DFT results

With PBEsol+DMFT, we obtain for RuSi$_{2}$ [P4/mmm, tetragonal] an electronic heat capacity coefficient of 1.929 mJ/(mol K²).
Calculations on PrPtPdAl [P6$_{3}$mc, hexagonal] with PBEsol+DMFT yield an electronic heat capacity coefficient of 4.844 mJ/(mol K²).
With PBEsol+DMFT, we obtain for TiCoGe [P$\bar{6}$2m, hexagonal] (at 5 gigapascals) an electronic heat capacity coefficient of 8.178 mJ/(mol K²).
Calculations on LaPdGe$_{2}$ [Cmcm, orthorhombic] with PBEsol+DMFT yield an electronic heat capacity coefficient of 3.776 mJ/(mol K²).
With PBEsol+DMFT, we obtain for W$_{2}$Ru$_{3}$Al$_{3}$ [P$\bar{6}$m2, hexagonal] an electronic heat capacity coefficient of 14.296 mJ/(mol K²).
Calculations on a Co$_{2}$PdAl$_{3}$(110) slab [P4/mmm, tetragonal] (film thickness 7.9 Å) with PBEsol+DMFT yield an electronic heat capacity coefficient of 22.350 mJ/(mol K²).
With PBEsol+DMFT, we obtain for LaCoSb$_{2}$ [P4/nmm, tetragonal] an electronic heat capacity coefficient of 23.492 mJ/(mol K²).
Calculations on Fe$_{2}$RuIn$_{3}$ [P4/mmm, tetragonal] with PBEsol+DMFT yield an electronic heat capacity coefficient of 90.96 mJ/(mol K²).
Calculations on Pt$_{5}$Co$_{2}$Sn [I4/mmm, tetragonal] (in the Ni$_{5}$Co$_{2}$Sn lattice) with PBEsol+DMFT yield an electronic heat capacity coefficient of 44.520 mJ/(mol K²).
With PBEsol+DMFT, we obtain for Nb$_{3}$CAs [Cmcm, orthorhombic] an electronic heat capacity coefficient of 6.685 mJ/(mol K²).
Calculations on NbSnPtSe$_{6}$ [R3, rhombohedral] (at 1 gigapascals) with PBEsol+DMFT yield an electronic heat capacity coefficient of 10.674 mJ/(mol K²).
Calculations on Hf2FeCu [P4/mmm] with PBEsol+DMFT yield an electronic heat capacity coefficient of 9.520 mJ/(mol K²).